| compound | symmetry | case | theory | remark | result |
|---|---|---|---|---|---|
| ordered YAgTe₁.₅Se₀.₅ | Cm, #8 | mobile electrons | r2SCAN+SOC | The undoped crystal's own electrons and holes change the coefficient by 10 μV/K or more up to 10¹⁸ per cm³ at 900 K, and the second set's often at heavier doping and lower temperature too. Those values hang on the gap, and on giving electrons and holes the same relaxation time. r2SCAN usually makes a gap too narrow. HSE06 gives these bands a gap of 1.23 eV | max. power factor/τ (Seebeck magnitude ≥ 100 μV/K, T = 600 K) 17 ×10¹⁰ W/(m K² s) |
| BaIn₂P₂ | P2₁/m, #11 | hole transport | HSE06+SOC | - | highest power factor normalised by the relaxation time at 300 K 4.7 ×10¹⁰ W/(m K² s); highest power factor normalised by the relaxation time at 600 K 13 ×10¹⁰ W/(m K² s); highest power factor normalised by the relaxation time at 900 K 21 ×10¹⁰ W/(m K² s) |
| KMgAsO₄·6H₂O | Pmn2₁, #31 | mobile electrons | HSE06+SOC | - | highest power factor normalised by the relaxation time at 300 K 3.0 ×10¹⁰ W/(m K² s); highest power factor normalised by the relaxation time at 600 K 8.4 ×10¹⁰ W/(m K² s); highest power factor normalised by the relaxation time at 900 K 15 ×10¹⁰ W/(m K² s) |
| potassium difluorophosphate | Pnma, #62 | mobile electrons | r2SCAN+SOC | - | highest power factor normalised by the relaxation time at 300 K 3.2 ×10¹⁰ W/(m K² s); highest power factor normalised by the relaxation time at 600 K 8.8 ×10¹⁰ W/(m K² s); highest power factor normalised by the relaxation time at 900 K 16 ×10¹⁰ W/(m K² s) |
| K2Ca(CO3)2 | R-3m | holes | HSE06+SOC | - | highest power factor normalised by the relaxation time at 300 K 8.9 ×10¹⁰ W/(m K² s); highest power factor normalised by the relaxation time at 600 K 23 ×10¹⁰ W/(m K² s); highest power factor normalised by the relaxation time at 900 K 31 ×10¹⁰ W/(m K² s) |
| Sc(NH3)Cl3 | P-1 | holes | HSE06+SOC | - | highest power factor normalised by the relaxation time at 300 K 7.8 ×10¹⁰ W/(m K² s); highest power factor normalised by the relaxation time at 600 K 14 ×10¹⁰ W/(m K² s); highest power factor normalised by the relaxation time at 900 K 17 ×10¹⁰ W/(m K² s) |
| Zr₂Pt₂AlSb | I4̄2d, #122 | hole transport | HSE06+SOC | - | highest power factor normalised by the relaxation time at 300 K 9.5 ×10¹⁰ W/(m K² s); highest power factor normalised by the relaxation time at 600 K 19 ×10¹⁰ W/(m K² s); highest power factor normalised by the relaxation time at 900 K 24 ×10¹⁰ W/(m K² s) |
| CdAl4P4Se | R3m | holes | r2SCAN+SOC | - | highest power factor normalised by the relaxation time at 300 K 3.1 ×10¹⁰ W/(m K² s); highest power factor normalised by the relaxation time at 600 K 13 ×10¹⁰ W/(m K² s); highest power factor normalised by the relaxation time at 900 K 28 ×10¹⁰ W/(m K² s) |
| SrCaSn | Pnma, #62 | mobile electrons | r2SCAN+SOC | The undoped crystal's own electrons and holes change the coefficient by 10 μV/K or more up to 10¹⁸ per cm³ at 600 K and up to 10¹⁹ at 900 K, and the second set's often at heavier doping and lower temperature too. Those values hang on the gap, and on giving electrons and holes the same relaxation time. r2SCAN usually makes a gap too narrow. HSE06 gives these bands a gap of 0.64 eV | highest power factor normalised by the relaxation time at 300 K 8.5 ×10¹⁰ W/(m K² s); highest power factor normalised by the relaxation time at 600 K 26 ×10¹⁰ W/(m K² s); highest power factor normalised by the relaxation time at 900 K 44 ×10¹⁰ W/(m K² s) |
| silver permanganate | P2₁/c, #14 | hole transport | r2SCAN+SOC | The undoped crystal's own electrons and holes change the coefficient by 10 μV/K or more up to 10¹⁸ per cm³ at 600 K and up to 10²⁰ at 900 K, and the second set's often at heavier doping and lower temperature too. Those values hang on the gap, and on giving electrons and holes the same relaxation time. r2SCAN usually makes a gap too narrow. HSE06 gives these bands a gap of 1.41 eV | highest power factor normalised by the relaxation time at 300 K 11 ×10¹⁰ W/(m K² s); highest power factor normalised by the relaxation time at 600 K 18 ×10¹⁰ W/(m K² s); highest power factor normalised by the relaxation time at 900 K 21 ×10¹⁰ W/(m K² s) |
| MgHg2Te3 | Cc | holes | HSE06+SOC | - | highest power factor normalised by the relaxation time at 300 K 5.6 ×10¹⁰ W/(m K² s); highest power factor normalised by the relaxation time at 600 K 16 ×10¹⁰ W/(m K² s); highest power factor normalised by the relaxation time at 900 K 29 ×10¹⁰ W/(m K² s) |
| K3ErV2O8 | P-3m1 | holes | HSE06 | - | highest power factor normalised by the relaxation time at 300 K 25 ×10¹⁰ W/(m K² s); highest power factor normalised by the relaxation time at 600 K 33 ×10¹⁰ W/(m K² s); highest power factor normalised by the relaxation time at 900 K 35 ×10¹⁰ W/(m K² s) |
| BaGeO3 | P212121 | holes | HSE06+SOC | The holes are so heavy that they may hop rather than move in bands, which the calculation assumes | highest power factor normalised by the relaxation time at 300 K 15 ×10¹⁰ W/(m K² s); highest power factor normalised by the relaxation time at 900 K 15 ×10¹⁰ W/(m K² s) |
| Bi₂(SeO₃)₂(SeO₄) | C2/c, #15 | hole transport | r2SCAN+SOC | The holes are so heavy that they may hop rather than move in bands, which the calculation assumes | highest power factor normalised by the relaxation time at 300 K 4.7 ×10¹⁰ W/(m K² s); highest power factor normalised by the relaxation time at 600 K 4.3 ×10¹⁰ W/(m K² s); highest power factor normalised by the relaxation time at 900 K 4.7 ×10¹⁰ W/(m K² s) |
| Na₄BeAlSi₄O₁₂Cl | I4̄, #82 | hole transport | r2SCAN+SOC | The holes are so heavy that they may hop rather than move in bands, which the calculation assumes | highest power factor normalised by the relaxation time at 300 K 4.0 ×10¹⁰ W/(m K² s); highest power factor normalised by the relaxation time at 600 K 2.9 ×10¹⁰ W/(m K² s); highest power factor normalised by the relaxation time at 900 K 2.5 ×10¹⁰ W/(m K² s) |
| LiGaSi | F4̄3m, #216 | mobile electrons | HSE06+SOC | - | max. power factor/τ (Seebeck magnitude ≥ 100 μV/K, T = 600 K) 35 ×10¹⁰ W/(m K² s) |
| MgHfPt₂Sb₂ | I4̄2d, #122 | mobile electrons | HSE06+SOC | - | highest power factor normalised by the relaxation time at 300 K 1.5 ×10¹⁰ W/(m K² s); highest power factor normalised by the relaxation time at 600 K 7.4 ×10¹⁰ W/(m K² s); highest power factor normalised by the relaxation time at 900 K 19 ×10¹⁰ W/(m K² s) |
| yttrium aluminium monoclinic (YAM) | - | hole transport | HSE06+SOC | The holes are so heavy that they may hop rather than move in bands, which the calculation assumes | highest power factor normalised by the relaxation time at 300 K 7.3 ×10¹⁰ W/(m K² s); highest power factor normalised by the relaxation time at 600 K 8.1 ×10¹⁰ W/(m K² s); highest power factor normalised by the relaxation time at 900 K 7.8 ×10¹⁰ W/(m K² s) |
| ZrGeTe | P4/nmm, #129 | hole transport | HSE06+SOC | - | highest power factor normalised by the relaxation time at 900 K 0.89 ×10¹⁰ W/(m K² s) |
| cadmium sulfate | Cmcm, #63 | mobile electrons | HSE06+SOC | - | highest power factor normalised by the relaxation time at 300 K 2.8 ×10¹⁰ W/(m K² s); highest power factor normalised by the relaxation time at 600 K 7.7 ×10¹⁰ W/(m K² s); highest power factor normalised by the relaxation time at 900 K 14 ×10¹⁰ W/(m K² s) |
| ScIn₃S₆ | R3, #146 | mobile electrons | r2SCAN+SOC | - | max. power factor/τ (Seebeck magnitude ≥ 100 μV/K, T = 300 K) 4.9 ×10¹⁰ W/(m K² s); max. power factor/τ (Seebeck magnitude ≥ 100 μV/K, T = 600 K) 18 ×10¹⁰ W/(m K² s) |
| Ca₅GeSe₆ | C2/m, #12 | hole transport | r2SCAN+SOC | - | highest power factor normalised by the relaxation time at 300 K 11 ×10¹⁰ W/(m K² s); highest power factor normalised by the relaxation time at 600 K 19 ×10¹⁰ W/(m K² s); highest power factor normalised by the relaxation time at 900 K 22 ×10¹⁰ W/(m K² s) |
| CdSnSbP | Cc, #9 | hole transport | HSE06+SOC | - | max. power factor/τ (Seebeck magnitude ≥ 100 μV/K, T = 300 K) 4.9 ×10¹⁰ W/(m K² s); max. power factor/τ (Seebeck magnitude ≥ 100 μV/K, T = 600 K) 21 ×10¹⁰ W/(m K² s) |
| CuGaI₄ | I4̄, #82 | mobile electrons | HSE06+SOC | - | highest power factor normalised by the relaxation time at 300 K 10 ×10¹⁰ W/(m K² s); highest power factor normalised by the relaxation time at 600 K 25 ×10¹⁰ W/(m K² s); highest power factor normalised by the relaxation time at 900 K 33 ×10¹⁰ W/(m K² s) |
| InGaO₃ | R3̄, #148 | mobile electrons | r2SCAN+SOC | - | highest power factor normalised by the relaxation time at 300 K 1.9 ×10¹⁰ W/(m K² s); highest power factor normalised by the relaxation time at 600 K 5.3 ×10¹⁰ W/(m K² s); highest power factor normalised by the relaxation time at 900 K 9.5 ×10¹⁰ W/(m K² s) |
| ordered GeTe₀.₇₅S₀.₂₅ | P2/c, #13 | mobile electrons | r2SCAN+SOC | The undoped crystal's own electrons and holes change the coefficient by 10 μV/K or more up to 10¹⁹ per cm³ at 600 K and up to 10²⁰ at 900 K, and the second set's often at heavier doping and lower temperature too. Those values, of which some even have their sign reversed, hang on the gap, and on giving electrons and holes the same relaxation time. r2SCAN usually makes a gap too narrow. HSE06 gives these bands a gap of 0.65 eV | max. power factor/τ (Seebeck magnitude ≥ 100 μV/K, T = 300 K) 28 ×10¹⁰ W/(m K² s) |
| LiCaMgSiN₃ | C2/m, #12 | mobile electrons | r2SCAN+SOC | - | highest power factor normalised by the relaxation time at 300 K 9.5 ×10¹⁰ W/(m K² s); highest power factor normalised by the relaxation time at 600 K 26 ×10¹⁰ W/(m K² s); highest power factor normalised by the relaxation time at 900 K 39 ×10¹⁰ W/(m K² s) |
| Ba3Si2P4 | C2/c | electrons | HSE06+SOC | - | highest power factor normalised by the relaxation time at 300 K 8.2 ×10¹⁰ W/(m K² s); highest power factor normalised by the relaxation time at 600 K 23 ×10¹⁰ W/(m K² s); highest power factor normalised by the relaxation time at 900 K 37 ×10¹⁰ W/(m K² s) |
| magnesium bismuthate | P4₂/mnm, #136 | hole transport | r2SCAN+SOC | The undoped crystal's own electrons and holes change the coefficient by 10 μV/K or more up to 10¹⁹ per cm³ at 300 K, up to 10²⁰ at 600 K and up to 10²⁰ at 900 K, and the second set's often at heavier doping and lower temperature too. Those values, of which some even have their sign reversed, hang on the gap, and on giving electrons and holes the same relaxation time. r2SCAN usually makes a gap too narrow. HSE06 gives these bands a gap of 1.09 eV | highest power factor normalised by the relaxation time at 600 K 13 ×10¹⁰ W/(m K² s); highest power factor normalised by the relaxation time at 900 K 20 ×10¹⁰ W/(m K² s) |
| kyanite (Al₂SiO₅) | P1̄, #2 | hole transport | r2SCAN+SOC | - | highest power factor normalised by the relaxation time at 300 K 12 ×10¹⁰ W/(m K² s); highest power factor normalised by the relaxation time at 600 K 19 ×10¹⁰ W/(m K² s); highest power factor normalised by the relaxation time at 900 K 22 ×10¹⁰ W/(m K² s) |
| AgPSe₃ | C2/m, #12 | mobile electrons | HSE06+SOC | - | highest power factor normalised by the relaxation time at 300 K 17 ×10¹⁰ W/(m K² s); highest power factor normalised by the relaxation time at 600 K 38 ×10¹⁰ W/(m K² s); highest power factor normalised by the relaxation time at 900 K 50 ×10¹⁰ W/(m K² s) |
| ordered AlSb₀.₂₅As₀.₇₅ | P4̄3m, #215 | mobile electrons | r2SCAN+SOC | - | max. power factor/τ (Seebeck magnitude ≥ 100 μV/K, T = 900 K) 9.2 ×10¹⁰ W/(m K² s) |